Compound  Space group  Case  experimental value  Functional  Remark  Result
ThRhGa  P-62m  dilute Sn solute  -  DFT (r2SCAN)  it replaces Ga  heat of solution at saturation 0.12 eV; change of volume 6.8 Å³ per solute atom
ordered Sn0.5625Si0.4375  P3m1, no. 156  -  -  DFT (r2SCAN)  -  density 4.678 g/cm³; mean distance to the nearest neighbour 2.581 Å; lattice constant a 4.275 Å; lattice constant c 28.38 Å; mean distance from the Sn site to its 4 nearest neighbours 2.694 Å
KBiTi2O6  P4mm, no. 99  -  K0.5Bi0.5TiO3 (alloy, P4mm): optical gap 3.01 eV (ceramic, direct, UV-visible)  hybrid DFT (HSE06)  doubtful: it relaxed to a cell whose proportions differ from the given one's by over 8%  calculated band gap 3.96 eV
Y3Ni2Si4  C2/m  -  -  DFT (r2SCAN)  -  elastic constant (C11) 177 GPa; elastic constant (C12) 81.9 GPa; elastic constant (C13) 60.4 GPa; elastic constant (C22) 206 GPa; elastic constant (C23) 82.5 GPa; elastic constant (C33) 193 GPa